Computed values

1. CsCoF4 (P-1, no. 2): r²SCAN+U magnetic moment 0.00 Bohr magnetons per atom
2. TaRuP (F-43m, no. 216): G0W0 from r²SCAN G0W0 Fermi surface complexity factor for holes 4.2, mh* (G0W0, lightest direction) 0.72 mₑ, maximum directional hole effective mass (G₀W₀) 0.72 mₑ, assured Nv*K* for holes from single-shot GW 4.2, assured hole DOS mass mdh from single-shot GW 1.89 mₑ
3. Cu7AuP8N16 (I-4, no. 82): B3LYP computed energy band gap 3.66 eV
4. Bi3Ga5O12 (Ia-3d): DFT-r2SCAN Fröhlich coupling constant α for electrons 4.12, Eb (electron polaron) 220 meV, effective mass of the electron polaron 5.0 mₑ, hole Fröhlich coupling constant 4.24, E_bind of the hole polaron 227 meV, polaron mass for holes 5.1 mₑ
5. Na5InS4 (P21/m, no. 11): TM computed largest energy gap near the Fermi level 2.169 eV, computed E_LUMO − E_HOMO 2.169 eV
6. ilmenite magnesium metatitanate: DFT-r2SCAN (remark: the highest of several in any direction) zone-center LO phonon frequency 813 1/cm
7. Cs4CaPu3O12 (Im-3m, no. 229): DFT-r2SCAN Pu spin moment magnitude (with SOC) 1.85 μ_B, net spin magnetic moment including spin–orbit interaction 5.64 μB per formula unit
8. Nb2Fe3Si (P63/mmc): DFT-r2SCAN bulk modulus B0 179 GPa
9. NaSi2N3 (Cmc21, no. 36): DFT-r2SCAN root-mean-square displacement of sodium atoms along a at 298 K 0.090 Å, square root of the b-axis mean-square displacement of Na at 298 K 0.092 Å, root mean square atomic displacement (Na, ∥ c, 298 K) 0.089 Å, root-mean-square displacement of silicon atoms along a at 298 K 0.051 Å, square root of the b-axis mean-square displacement of Si at 298 K 0.052 Å, root mean square atomic displacement (Si, ∥ c, 298 K) 0.050 Å
10. WMoGeSi3 (Cm): DFT-r2SCAN mean atomic volume 13.8 Å^3/atom
11. ferrous niobate (P42/mnm, no. 136): r²SCAN+U ΔEf -2.69 eV/atom
12. Fm-3m Cu(100) on top of I4/m Ti4O5(001): r²SCAN+rVV10 ideal work of separation 1.80 J m⁻², shortest interatomic distance across the interface 2.35 Å, contact potential difference Φ(Cu) − Φ(Ti4O5) 2.54 eV